Computed values

Task: estimate the r²SCAN result for MgIrO4 in Pnc2 (at 300 K).
Answer: percentage ratio of third-order to harmonic forces under classical thermal sampling 14, 4ph percentage of the scattering rate of heat-carrying modes 3 and percentage of lattice thermal conductivity from wave-like tunnelling 1

Q: What does r²SCAN give for tetragonal BiAlCrO<sub>6</sub> in P4<sub>2</sub>nm, #102 (temperature: 600 K)?
A: The percentage ratio of third-order to harmonic forces under classical thermal sampling is 19, the 4ph percentage of the scattering rate of heat-carrying modes is 6 and the percentage of lattice thermal conductivity from wave-like tunnelling is 16.

Q: What does r²SCAN give for monoclinic CuTi<sub>2</sub>O<sub>5</sub> in C2/c, #15 (temperature: 600 K)?
A: The percentage ratio of third-order to harmonic forces under classical thermal sampling is 22, the 4ph percentage of the scattering rate of heat-carrying modes is 15 and the percentage of lattice thermal conductivity from wave-like tunnelling is 35.

Q: What does r²SCAN give for monoclinic ZnAu<sub>2</sub>F<sub>8</sub> in P2<sub>1</sub>/c, #14 (temperature: 300 K)?
A: The percentage ratio of third-order to harmonic forces under classical thermal sampling is 17, the 4ph percentage of the scattering rate of heat-carrying modes is 20 and the percentage of lattice thermal conductivity from wave-like tunnelling is 24.

Q: What does r2SCAN+rVV10 give for orthorhombic La<sub>2</sub>OTe<sub>2</sub> in Ibam, #72 (temperature: 300 K)?
A: The percentage ratio of third-order to harmonic forces under classical thermal sampling is 16, the 4ph percentage of the scattering rate of heat-carrying modes is 7 and the percentage of lattice thermal conductivity from wave-like tunnelling is 7.

Q: What does r²SCAN give for LaAg2O4 in C2/c (at 600 K)?
A: The percentage ratio of third-order to harmonic forces under classical thermal sampling is 26, the 4ph percentage of the scattering rate of heat-carrying modes is 8 and the percentage of lattice thermal conductivity from wave-like tunnelling is 8.

Q: What does r2SCAN+U give for majindeite (Mg<sub>2</sub>Mo<sub>3</sub>O<sub>8</sub>) (temperature: 600 K)?
A: The percentage ratio of third-order to harmonic forces under classical thermal sampling is 17, the 4ph percentage of the scattering rate of heat-carrying modes is 4 and the percentage of lattice thermal conductivity from wave-like tunnelling is 6.

Task: estimate the r²SCAN result for cubic LiSr<sub>2</sub>(CN<sub>2</sub>)I<sub>3</sub> in Fd-3m, #227 (temperature: 300 K).
Answer: percentage ratio of third-order to harmonic forces under classical thermal sampling 17, 4ph percentage of the scattering rate of heat-carrying modes 13 and percentage of lattice thermal conductivity from wave-like tunnelling 35

Task: estimate the r²SCAN result for AuInS in P21/c (at 300 K).
Answer: percentage ratio of third-order to harmonic forces under classical thermal sampling 20, 4ph percentage of the scattering rate of heat-carrying modes 9 and percentage of lattice thermal conductivity from wave-like tunnelling 1

Q: What does r2SCAN+rVV10 give for hexagonal ordered W<sub>0.5</sub>Mo<sub>0.5</sub>TeS in P-6m2, #187 (temperature: 300 K)?
A: The percentage ratio of third-order to harmonic forces under classical thermal sampling is 13, the 4ph percentage of the scattering rate of heat-carrying modes is 5 and the percentage of lattice thermal conductivity from wave-like tunnelling is 0.00.

Q: What does r²SCAN give for Fe3C-type Pd<sub>3</sub>Si (temperature: 600 K)?
A: The percentage ratio of third-order to harmonic forces under classical thermal sampling is 29, the 4ph percentage of the scattering rate of heat-carrying modes is 16 and the percentage of lattice thermal conductivity from wave-like tunnelling is 24.

Task: estimate the r2SCAN+rVV10 result for triclinic ScPS<sub>4</sub> in P-1, #2 (temperature: 300 K).
Answer: percentage ratio of third-order to harmonic forces under classical thermal sampling 17, 4ph percentage of the scattering rate of heat-carrying modes 6 and percentage of lattice thermal conductivity from wave-like tunnelling 5

Task: estimate the r2SCAN+rVV10 result for triclinic P<sub>2</sub>TeO<sub>7</sub> in P-1, #2 (temperature: 300 K).
Answer: percentage ratio of third-order to harmonic forces under classical thermal sampling 13, 4ph percentage of the scattering rate of heat-carrying modes 19 and percentage of lattice thermal conductivity from wave-like tunnelling 17

Task: estimate the r²SCAN result for orthorhombic TmCuB<sub>5</sub>O<sub>10</sub> in Ibam, #72 (temperature: 300 K).
Answer: percentage ratio of third-order to harmonic forces under classical thermal sampling 13, 4ph percentage of the scattering rate of heat-carrying modes 12 and percentage of lattice thermal conductivity from wave-like tunnelling 13

Q: What does r2SCAN+rVV10 give for monoclinic NdSe<sub>2</sub> in P2<sub>1</sub>/c, #14 (temperature: 600 K)?
A: The percentage ratio of third-order to harmonic forces under classical thermal sampling is 22, the 4ph percentage of the scattering rate of heat-carrying modes is 10 and the percentage of lattice thermal conductivity from wave-like tunnelling is 17.

Q: What does r²SCAN give for Sm4O4Se3 in Amm2 (at 600 K)?
A: The percentage ratio of third-order to harmonic forces under classical thermal sampling is 23, the 4ph percentage of the scattering rate of heat-carrying modes is 10 and the percentage of lattice thermal conductivity from wave-like tunnelling is 11.

Task: estimate the r2SCAN+rVV10 result for BaInGeF in P4/nmm (at 300 K).
Answer: percentage ratio of third-order to harmonic forces under classical thermal sampling 22, 4ph percentage of the scattering rate of heat-carrying modes 7 and percentage of lattice thermal conductivity from wave-like tunnelling 3

Task: estimate the r²SCAN result for BaGeB2S6 in P1 (at 600 K).
Answer: percentage ratio of third-order to harmonic forces under classical thermal sampling 20, 4ph percentage of the scattering rate of heat-carrying modes 11 and percentage of lattice thermal conductivity from wave-like tunnelling 10

Task: estimate the r²SCAN result for beta′-MoO3 in P21/c (at 300 K).
Answer: percentage ratio of third-order to harmonic forces under classical thermal sampling 13, 4ph percentage of the scattering rate of heat-carrying modes 11 and percentage of lattice thermal conductivity from wave-like tunnelling 17

Q: What does r2SCAN+U give for Sr6ScCr(BO3)6 in R-3 (at 600 K)?
A: The percentage ratio of third-order to harmonic forces under classical thermal sampling is 19, the 4ph percentage of the scattering rate of heat-carrying modes is 11 and the percentage of lattice thermal conductivity from wave-like tunnelling is 33.

Q: What does r2SCAN+rVV10 give for Ga3AlSb4 in P-43m (at 300 K)?
A: The percentage ratio of third-order to harmonic forces under classical thermal sampling is 17, the 4ph percentage of the scattering rate of heat-carrying modes is 22 and the percentage of lattice thermal conductivity from wave-like tunnelling is 0.00.

Q: What does r²SCAN give for monoclinic Gd<sub>2</sub>GeO<sub>5</sub> in P2<sub>1</sub>/c, #14 (temperature: 600 K)?
A: The percentage ratio of third-order to harmonic forces under classical thermal sampling is 21, the 4ph percentage of the scattering rate of heat-carrying modes is 19 and the percentage of lattice thermal conductivity from wave-like tunnelling is 45.

Q: What does r2SCAN+rVV10 give for monoclinic MgSiS<sub>3</sub> in P2<sub>1</sub>/m, #11 (temperature: 600 K)?
A: The percentage ratio of third-order to harmonic forces under classical thermal sampling is 24, the 4ph percentage of the scattering rate of heat-carrying modes is 17 and the percentage of lattice thermal conductivity from wave-like tunnelling is 11.

Q: What does r2SCAN+rVV10 give for hexagonal ordered W<sub>0.75</sub>Mo<sub>0.25</sub>Te<sub>1.5</sub>Se<sub>0.5</sub> in P-6m2, #187 (temperature: 300 K)?
A: The percentage ratio of third-order to harmonic forces under classical thermal sampling is 13, the 4ph percentage of the scattering rate of heat-carrying modes is 3 and the percentage of lattice thermal conductivity from wave-like tunnelling is 0.00.

Task: estimate the r²SCAN result for monoclinic KBe<sub>2</sub>B<sub>3</sub>O<sub>7</sub> in C2/c, #15 (temperature: 600 K).
Answer: percentage ratio of third-order to harmonic forces under classical thermal sampling 18

Task: estimate the r²SCAN result for orthorhombic In<sub>2</sub>SnTeO<sub>8</sub> in Cmmm, #65 (temperature: 600 K).
Answer: percentage ratio of third-order to harmonic forces under classical thermal sampling 19, 4ph percentage of the scattering rate of heat-carrying modes 13 and percentage of lattice thermal conductivity from wave-like tunnelling 5

Task: estimate the r²SCAN result for monoclinic TiV<sub>2</sub>Se<sub>4</sub> in C2/m, #12 (temperature: 300 K).
Answer: percentage ratio of third-order to harmonic forces under classical thermal sampling 18, 4ph percentage of the scattering rate of heat-carrying modes 5 and percentage of lattice thermal conductivity from wave-like tunnelling 2

Task: estimate the r²SCAN result for half-Heusler TiNiGe in F-43m (at 300 K).
Answer: percentage ratio of third-order to harmonic forces under classical thermal sampling 13, 4ph percentage of the scattering rate of heat-carrying modes 4 and percentage of lattice thermal conductivity from wave-like tunnelling 0.00

Task: estimate the r²SCAN result for rhombohedral AgInS<sub>2</sub> in R-3m, #166 (temperature: 300 K).
Answer: percentage ratio of third-order to harmonic forces under classical thermal sampling 20, 4ph percentage of the scattering rate of heat-carrying modes 21 and percentage of lattice thermal conductivity from wave-like tunnelling 2

Q: What does r2SCAN+U give for orthorhombic CoFeO(PO<sub>4</sub>) in Pnma, #62 (temperature: 600 K)?
A: The percentage ratio of third-order to harmonic forces under classical thermal sampling is 20, the 4ph percentage of the scattering rate of heat-carrying modes is 21 and the percentage of lattice thermal conductivity from wave-like tunnelling is 35.

Task: estimate the r2SCAN+U result for rhombohedral La<sub>2</sub>CoAlO<sub>6</sub> in R-3, #148 (temperature: 300 K).
Answer: percentage ratio of third-order to harmonic forces under classical thermal sampling 13, 4ph percentage of the scattering rate of heat-carrying modes 10 and percentage of lattice thermal conductivity from wave-like tunnelling 9

Q: What does r2SCAN+rVV10 give for orthorhombic BaTb<sub>2</sub>S<sub>4</sub> in Pnma, #62 (temperature: 600 K)?
A: The percentage ratio of third-order to harmonic forces under classical thermal sampling is 25, the 4ph percentage of the scattering rate of heat-carrying modes is 8 and the percentage of lattice thermal conductivity from wave-like tunnelling is 13.